DFT results

## RaMg2S2O (Immm)
PET-MAD-S 1.6 (machine-learned potential) results
atomic volume: 21.2 Å^3/atom

## YPdP (P63/mmc)
vdW-DF3-opt2 results
C44: 45.31 GPa
polycrystalline Poisson's ratio ν (Hill average): 0.320
vL (polycrystal): 5.270 km s⁻¹
speed of sound (shear waves, polycrystal): 2.710 km s⁻¹
Debye temperature from elastic constants: 341.1 K

## Ni2CoIr3S8 (R-3m)
DFT (r2SCAN) results
ΔHf: -0.50 eV per atom

## LiTe3 (Im-3m)
r2SCAN+rVV10 results
ρ: 5.72 g/cm^3
measured: LiTe3 (trigonal, P-3c1): density = 5.53 g/cm³ (X-ray density)

## ScNi3Ga2 (P6_3/mmc), (10-14) facet
DFT (r2SCAN) results
remark: on (10−14), N next to Sc, H to Ni and Sc
activation barrier Ea for NH3(ads) dissociation calculated with the r2SCAN functional: 0.85 eV
r2SCAN transition-state energy for NH3 dissociation: -0.358 eV

## Cu2HgGeTe3S (Cm), at 300 K
r2SCAN+rVV10 results
lattice thermal conductivity (κl) along [100]: 1.9 W/m-K
phonon thermal conductivity along b: 1.7 W/m-K
κph ∥ c: 1.6 W/m-K

## Ta3Mo3C4N2 (P2)
hybrid DFT (HSE06) results
ΔHf: -0.53 eV per atom

## Ta2Nb5W (I4/mmm)
DFT (r2SCAN) results
B0: 197 GPa

## Ca2ZrTiN4 (P2/m)
DFT (r2SCAN) results
atomic volume: 12.4 Å^3/atom

## Li2SrZn2Ge2 (R-3m)
DFT (r2SCAN) results
volume-normalized absorption cross section of a small nanosphere in water (400–700 nm): 11 μm²/μm³
volume-normalized absorption cross section of a small nanosphere in water (700–1350 nm): 3.9 μm²/μm³

## MnCrNbO6 (P4_2nm)
r2SCAN+U results
conduction-band effective mass: 1.60 mₑ

## Ca2LaUO6 (Pc)
hybrid DFT (HSE06) results
calculated bandgap: 3.99 eV

## aluminum arsenide (Pbam)
DFT (r2SCAN) results
electronic part of the relative permittivity at the r²SCAN level: 8.08
measured: AlAs (zincblende, F-43m): electronic permittivity = 8.16

## NiCu4Au (C2/m)
DFT (r2SCAN) results
stiffness coefficient c11: 241 GPa
stiffness coefficient c12: 157 GPa
stiffness coefficient c13: 128 GPa
stiffness coefficient c22: 201 GPa
stiffness coefficient c23: 151 GPa
stiffness coefficient c33: 220 GPa

## Heusler Rh2CuSn (Fm-3m)
DFT (r2SCAN) results
ħΩ_p: 5.1 eV
rms Fermi velocity √⟨v_F²⟩: 0.60 ×10⁶ m/s
electron–phonon coupling-weighted log-average phonon energy ħω_log: 13 meV
λ-weighted rms phonon frequency √⟨ω²⟩: 17 meV
EPC constant λ × second moment of the phonon energy ⟨ω²⟩: 29 meV²
phonon energy at which the cumulative electron-phonon coupling λ(ω) reaches half its total: 15 meV

## Ga2Al (C2/m)
DFT (r2SCAN) results
volume-normalized absorption cross section of a small nanosphere in water (400–700 nm): 3.3 μm²/μm³
volume-normalized absorption cross section of a small nanosphere in water (700–1350 nm): 1.1 μm²/μm³

## Mn8PoO16 (P-1)
r2SCAN+U results
saturation magnetization: 1.09 T
spin polarization ratio at the Fermi level: 100 %

## ZrSnSe4 (C2/m), nanosheet, 1 layer
DFT-LDA results
WF: 6.07 eV

## α-Na3PO4 (P-421c)
DFT (r2SCAN) results
ΔE(VB1–VB2): 0.00 eV

## Ti4VB6 (Cmmm)
DFT (r2SCAN) results
B0: 231 GPa

## Ag5InSn2 (I4/mmm)
DFT (r2SCAN) results
mean Bader atomic volume of silver: 19.1 Å^3
mean Bader atomic volume of indium: 19.6 Å^3
mean Bader atomic volume of tin: 22.1 Å^3

## TiV5C4 (C2/m)
DFT (r2SCAN) results
magnetic moment: 0.04 Bohr magnetons per atom

## TaCoSi (Pnma)
r2SCAN+SOC results
remark: The undoped crystal's own electrons and holes change the coefficient by 10 μV/K or more up to 10²¹ per cm³ at 300 K, up to 10²¹ at 600 K and up to 10²¹ at 900 K, and the second set's often at heavier doping and lower temperature too. Those values, of which some even have their sign reversed, hang on the overlap, and on giving electrons and holes the same relaxation time. HSE06 gives these bands no gap
intrinsic electrical conductivity in the c direction divided by the relaxation time at 300 K: 36 ×10¹⁸ per Ω m s
intrinsic electrical conductivity in the c direction divided by the relaxation time at 600 K: 41 ×10¹⁸ per Ω m s
intrinsic electrical conductivity in the c direction divided by the relaxation time at 900 K: 46 ×10¹⁸ per Ω m s

## MnFe3Te4 (P-42m)
hybrid DFT (HSE06) results
remark: doubtful
ΔHf: -0.43 eV per atom

## Fe3Ni (P4/mmm)
DFT (r2SCAN) results
ρ × λ (worst axis): 12.8 ×10⁻¹⁶ Ω m²
charge-current spin polarization Pj: 58 %

## Na2Cu(CO3)2·3H2O (P21/c)
r2SCAN+rVV10 shifted to the HSE06 gap results
threshold energy for direct absorption of 1 per micrometer: 4.27 eV
calculated onset energy in excess of the band gap Eg: 0.32 eV
threshold energy for direct absorption of 10 per micrometer: 4.57 eV
direct optical absorption coefficient α at λ = 589 nm: 0.00 per μm
theoretical maximum power conversion efficiency of a 0.5 μm thick solar cell from direct absorption: 0.0 %

## HfZr2Ge2 (P4/mbm)
r2SCAN, from the optical spectrum results
Drude plasma energy ħω_p: 3.24 eV

## Ti(SeO3)2 (P2_1/c), hole-type charge carriers
r2SCAN+SOC results
maximum S²σ/τ at 300 K: 21 ×10¹⁰ W/(m K² s)
maximum S²σ/τ at 600 K: 34 ×10¹⁰ W/(m K² s)
maximum S²σ/τ at 900 K: 37 ×10¹⁰ W/(m K² s)

## YRhPt4 (Cmmm)
DFT (r2SCAN) results
ΔHf: -0.69 eV per atom

## Y2ErAuZn2 (P-3m1)
hybrid DFT (HSE06) results
DOS near EF (about ±0.2 eV): 0.589 states/eV per atom
spin polarisation near the Fermi level: 0.97 %
maximum local spin moment: 3.051 μB

## NiCu3Al3 (R3m)
DFT (r2SCAN) results
atomic volume: 12.9 Å^3/atom

## zincblende indium nitride, at 5 GPa
hybrid DFT (HSE06) results
calculated bandgap: 0.66 eV
measured: InN (zincblende, F-43m) at ambient pressure: band gap = 0.61 eV (direct)